Within r2SCAN+U, AgCuIrO4 [Imma, #74] is found to have a theoretical band gap Eg of 0.00 eV.